Simulation summary

ScInAl2N4 (space group Aem2) by PET-OMat-S (machine-learned potential) -> volume of the conventional unit cell (32 atoms) 409.7 Å³
RbSbF3Br (space group P-1) by r²SCAN -> volume of the conventional unit cell (Z = 2) 270.4 Å³